First-principles data

With DFT-HSE06, we obtain for CdClHgP (C2/m, No. 12) a calculated band gap of 1.25 eV.